* F-43m GaSb(110) on I-42d AgAlTe2(110): r²SCAN+rVV10 interfacial work of separation 1.02 J m⁻², minimum interfacial distance 2.65 angstrom, interfacial dipole shift -0.0555 eV
* P63/mmc Zr(0001) on Fm-3m Ca(111): r²SCAN+rVV10 interfacial work of separation 1.90 J m⁻², minimum interfacial distance 3.17 angstrom, Φ(film) − Φ(substrate) 1.25 eV
* orthorhombic La2TiO5(100) grown on cubic Si(110), coincidence cell 4: r²SCAN+rVV10 interfacial work of separation 2.21 J m⁻², minimum interfacial distance 1.69 angstrom, interfacial dipole shift -2.86 eV
* Cmcm Ta3N5(110) on I41/a CaWO4(001): r²SCAN+rVV10 interfacial work of separation 0.95 J m⁻², minimum interfacial distance 2.03 angstrom, interfacial dipole shift 0.34 eV
* rhombohedral KSmS2(10-14) grown on orthorhombic BaZnF4(010): r²SCAN+rVV10 interfacial work of separation 0.74 J m⁻², minimum interfacial distance 2.35 angstrom, interfacial dipole shift 0.43 eV
* PbFCl-type NdSF(001) grown on tetragonal SnO2(100): r²SCAN+rVV10 interfacial work of separation 0.711 J m⁻², minimum interfacial distance 2.39 angstrom, interfacial dipole shift -0.585 eV
* cubic BP(110) grown on rhombohedral LaAlO3(10-14): r²SCAN+rVV10 interfacial work of separation 1.84 J m⁻², minimum interfacial distance 1.49 angstrom, interfacial dipole shift 1.74 eV
* orthorhombic SrSi6N8(100) grown on rhombohedral Ga2O3(10-11): r²SCAN+rVV10 interfacial work of separation 2.82 J m⁻², minimum interfacial distance 1.67 angstrom, interfacial dipole shift 0.765 eV
* cubic KBr(110) grown on cubic Ge(110), coincidence cell 2: r²SCAN+rVV10 interfacial work of separation 0.268 J m⁻², minimum interfacial distance 2.67 angstrom, interfacial dipole shift -1.96 eV
* inverse perovskite Ti3AlN(110) grown on delafossite PtCoO2(01-12): r²SCAN+rVV10 interfacial work of separation 4.52 J m⁻², minimum interfacial distance 2.04 angstrom, Φ(film) − Φ(substrate) -1.48 eV
* orthorhombic NiSi(111) grown on monoclinic Ni3Sn4(001): r²SCAN+rVV10 interfacial work of separation 2.87 J m⁻², minimum interfacial distance 2.25 angstrom, Φ(film) − Φ(substrate) 0.06 eV
* P-3m1 SnS2(0001) on P-3m1 Ba5Ta4O15(0001): r²SCAN+rVV10 interfacial work of separation 0.279 J m⁻², minimum interfacial distance 3.27 angstrom, interfacial dipole shift 0.458 eV
* orthorhombic NiGe(101) grown on orthorhombic GeF2(100): r²SCAN+rVV10 (remark: this method failed a lab check: work of separation) interfacial work of separation 0.83 J m⁻²
* orthorhombic ScAlN2(100) [wurtzite (11-20)] grown on 4H SiC(10-10): r²SCAN+rVV10 interfacial work of separation 2.58 J m⁻², minimum interfacial distance 1.56 angstrom, interfacial dipole shift -0.44 eV
* monoclinic MoTe2(001) grown on tetragonal TeO2(101): r²SCAN+rVV10 (remark: this method failed a lab check: work of separation) interfacial work of separation 0.25 J m⁻²
* P6/mmm TiB2(10-12) on F-43m AlSb(110): r²SCAN+rVV10 (remark: this method failed a lab check: work of separation) interfacial work of separation 2.31 J m⁻²
* fluorite-type PtIn2(111) grown on TiO2(112) [I41/amd]: r²SCAN+rVV10 (remark: this method failed a lab check: work of separation) interfacial work of separation 0.606 J m⁻²
* body-centered cubic Na(100) grown on tetragonal MnGa(001), coincidence cell 2: r²SCAN+rVV10 interfacial work of separation 1.27 J m⁻², minimum interfacial distance 2.96 angstrom, Φ(film) − Φ(substrate) -2.05 eV
* orthorhombic SrSn(010) grown on cubic Na2S(111): r²SCAN+rVV10 (remark: this method failed a lab check: work of separation) interfacial work of separation 0.38 J m⁻²
* Zn(0001)/baddeleyite-structured ZrO2(−111) interface: r²SCAN+rVV10 (remark: this method failed a lab check: a work of adhesion's change between two substrates) interfacial work of separation 0.63 J m⁻², W_ad (capped at 2γ_metal) 0.63 J m⁻², equilibrium contact angle 84 deg
* cubic LiBr(100) grown on hexagonal CdSe(10-10): r²SCAN+rVV10 interfacial work of separation 0.317 J m⁻², minimum interfacial distance 2.53 angstrom, interfacial dipole shift -0.430 eV
* rhombohedral BaTiO3(11-20) grown on hexagonal In2Se3(10-10): r²SCAN+rVV10 interfacial work of separation 0.67 J m⁻², minimum interfacial distance 2.10 angstrom, interfacial dipole shift -1.33 eV
* I4/mcm CuAl2(110) on I4/mmm Rb2HgO2(001): r²SCAN+rVV10 (remark: this method failed a lab check: work of separation) interfacial work of separation 0.79 J m⁻²
* Im-3m Na(110) on I4/mcm CuAl2(101), fit 4: r²SCAN+rVV10 interfacial work of separation 1.19 J m⁻², minimum interfacial distance 2.80 angstrom, Φ(film) − Φ(substrate) -1.75 eV
* tetragonal Ba3TiS5(001) grown on cubic ScNiBi(100): r²SCAN+rVV10 interfacial work of separation 1.12 J m⁻², minimum interfacial distance 2.11 angstrom, interfacial dipole shift -2.51 eV
* cubic SrCl2(111) grown on orthorhombic Si2N2O(010): r²SCAN+rVV10 interfacial work of separation 0.896 J m⁻², minimum interfacial distance 2.15 angstrom, interfacial dipole shift -0.0271 eV
* cubic VN(100) grown on orthorhombic CoB(110): r²SCAN+rVV10 interfacial work of separation 2.91 J m⁻², minimum interfacial distance 1.45 angstrom, Φ(film) − Φ(substrate) -1.65 eV
* orthorhombic SnWO4(010) grown on orthorhombic LaGaO3(110): r²SCAN+rVV10 interfacial work of separation 1.04 J m⁻², minimum interfacial distance 2.25 angstrom, interfacial dipole shift 0.225 eV
* Re(0001)/Hf-terminated SrHfO3(101) interface: r²SCAN+rVV10 (remark: this method failed a lab check: a work of adhesion's change between two substrates) interfacial work of separation 1.58 J m⁻², W_ad (capped at 2γ_metal) 1.58 J m⁻², equilibrium contact angle 121 deg
* Cu(111)/Ti-terminated Ti5Si3(10−11) interface: r²SCAN+rVV10 interfacial work of separation 3.20 J m⁻², W_ad (capped at 2γ_metal) 3.20 J m⁻², equilibrium contact angle 44 deg, metal–substrate distance 1.65 angstrom
* In(101)/β-gallia-structured Al2O3(100) interface: r²SCAN+rVV10 (remark: this method failed a lab check: a work of adhesion's change between two substrates) interfacial work of separation 0.380 J m⁻², W_ad (capped at 2γ_metal) 0.378 J m⁻², equilibrium contact angle 106 deg; vs measured: In on Al2O3: work of adhesion 0.245 J/m² (liquid metal, at metal's melting point)
* P63mc CdS(10-10) on P-4m2 CdZnTe2(100) [zincblende (110)]: r²SCAN+rVV10 interfacial work of separation 0.31 J m⁻², minimum interfacial distance 2.66 angstrom, interfacial dipole shift 0.34 eV